Computed values

[PET-OMat-S (machine-learned potential)] LaPtGa2 (Cmmm, no. 65), (010) in-plane biaxial strain of -3%: atomic volume = 20.9 Å³ per atom
[r2SCAN+U] lithium nickel fluorosulfate (P-1, no. 2): atomic volume = 10.8 Å³ per atom